Within optB88-vdW, TaMn2 in P63/mmc is found to have a unit cell volume (Z = 4) of 157.1 Å³.